Fe2 Ni1 V1 (space group P4/mmm, No. 123) was studied in r²SCAN, where its unscreened plasma frequency equals 4.25 eV, its root mean square (RMS) electron velocity on the Fermi surface equals 3.96 ×10⁵ m/s, its λ × ρ0 equals 11.9 ×10⁻¹⁶ Ω m², its lowest free-carrier plasma energy equals 4.14 eV, its Drude plasma energy (maximum over directions) equals 4.30 eV and its best-axis ρλ equals 11.5 ×10⁻¹⁶ Ω m².